First-principles data

NiCuAl2 (I-4m2)
functional: r2SCAN+rVV10
unit cell volume: 98.53 Å³
number of atoms in the cell: 8
volume per atom: 12.32 Å³

ZnAg2Sr (R3m)
functional: rMS-RPBEl
conventional cell volume (hexagonal axes): 301.9 Å³
number of atoms in the cell: 12

Pb2LaNaO6 (P4/mmm)
functional: SevenNet-l3i5 (machine-learned potential)
unit cell volume (Z = 1): 154.9 Å³

V2PdBaNa2O8 (P-1)
functional: r2SCAN+rVV10
conventional cell volume (14 atoms): 195.9 Å³
volume per atom: 13.99 Å³

SnAlNaS4 (I-4)
functional: HISS
cell volume: 360.7 Å³
number of atoms in the cell: 14

HfTeHBr (R3m)
functional: rVV10
cell volume (hexagonal axes, Z = 3): 256.0 Å³

WVS4 (Cm)
functional: optB88-vdW
unit cell volume: 212.6 Å³
number of formula units Z: 2

TiMnN2 (Pnma)
functional: r²SCAN
volume of the unit cell (16 atoms): 177.4 Å³

AgNaSb (P4/nmm)
functional: r²SCAN
unit cell volume (Z = 2): 148.5 Å³

Pt5CoFe2 (P4/mmm)
functional: PBEsol
unit cell volume (8 atoms): 110.3 Å³

NaCl-type SnS
functional: MACE-MPA-0 (machine-learned potential)
volume of the conventional unit cell (Z = 4): 201.1 Å³
volume per atom: 25.14 Å³

NbTaNa2O6 (R3)
functional: PBE
cell volume V (hexagonal axes, 30 atoms): 368.5 Å³

GaAl4Zn3 (R-3m)
functional: PBEsol
conventional cell volume (hexagonal axes, 24 atoms): 375.3 Å³

VTiS4 (P2/m)
functional: PBE+D3(BJ)
volume of the unit cell: 101.3 Å³
number of atoms in the cell: 6

VHf3C2N2 (P4mm)
functional: MACE-MPA-0 (machine-learned potential)
unit cell volume: 91.96 Å³
number of atoms in the cell: 8

Hg4S3Se (Pmn21)
functional: PET-OMat-S (machine-learned potential)
unit cell volume: 446.9 Å³
number of formula units Z: 2
volume per atom: 27.93 Å³

Sn2SrBaTe4 (P2/m)
functional: PET-OMat-S (machine-learned potential)
unit cell volume (8 atoms): 299.3 Å³

Al3InAs4 (P3m1)
functional: GFN1-xTB (tight binding)
volume of the conventional unit cell: 181.7 Å³
number of formula units Z: 1

Mn2AgZn9 (P4/mmm)
functional: r²SCAN
unit cell volume: 170.6 Å³
number of atoms in the cell: 12

Sr5GeP2 (Pna21)
functional: r²SCAN
cell volume: 1014 Å³
number of formula units Z: 4

Cr2Ga3Si (C2)
functional: r²SCAN
unit cell volume (12 atoms): 175.0 Å³

Al2ZnAgBa (Imm2)
functional: AM05
unit cell volume: 225.0 Å³
number of atoms in the cell: 10

NiTiSc (Pnma)
functional: LDA
unit cell volume (12 atoms): 187.8 Å³

FeB2 (P6/mmm)
functional: PET-OMat-S (machine-learned potential)
cell volume V: 21.85 Å³
number of atoms in the cell: 3